Computed values

## CaTe2 [Pa-3], Br on Te's site
r2SCAN+rVV10 with HSE06 band edges results
no-phonon line energy for electron trapping by the defect in charge state 0: 1.36 eV
E_rel (e⁻ capture at q = 0): 0.38 eV
mean energy of the phonons coupled to electron capture by a center of charge 0: 14 meV
lower-bound estimate of the Huang–Rhys parameter S for electron trapping in charge state 0: 26.5
classical NMP barrier (e⁻ capture, initial charge state 0): 0.63 eV
photoluminescence peak energy for radiative recombination of a conduction-band electron with the defect in charge state 0: 0.98 eV

## cubic sodium thioarsenite [P2₁3, No. 198], substitutional Ge impurity at the As site (Ge_As)
r2SCAN with HSE06 band edges results
no-phonon line energy for electron trapping by the defect in charge state 0: 1.85 eV
E_rel (e⁻ capture at q = 0): 0.92 eV
mean energy of the phonons coupled to electron capture by a center of charge 0: 33 meV
lower-bound estimate of the Huang–Rhys parameter S for electron trapping in charge state 0: 27.9
classical NMP barrier (e⁻ capture, initial charge state 0): 0.24 eV
photoluminescence peak energy for radiative recombination of a conduction-band electron with the defect in charge state 0: 0.94 eV